Task: estimate the PBEsol result for Ga2Al2N3As [Pm].
Answer: cell volume V (8 atoms) 106.9 Å³